Li2SrGeS4 (space group I-42m); DFT-r2SCAN; theoretical density 2.98 g/cm³; energy relative to competing phases -40 meV/atom; cohesive energy (E<sub>coh</sub>) 4.02 eV per atom; vs experiment: density 3.027 g/cm³ (tetragonal, X-ray density)
LiCu<sub>2</sub>O<sub>2</sub> (space group Pnma, No. 62); DFT-r2SCAN; theoretical density 5.51 g/cm³; energy relative to competing phases -19 meV/atom; cohesive energy (E<sub>coh</sub>) 4.11 eV per atom
Zn<sub>2</sub>Mn<sub>3</sub>O<sub>8</sub> (space group R-3m, No. 166); r²SCAN+U; theoretical density 5.20 g/cm³; vs experiment: Zn2Mn3O8 (ordered spinel): density 5.06 g/cm³ (X-ray density)
GaCrSe<sub>3</sub> (space group Pnma, No. 62); DFT-r2SCAN; theoretical density 4.93 g/cm³; energy relative to competing phases -26 meV/atom; cohesive energy (E<sub>coh</sub>) 3.58 eV per atom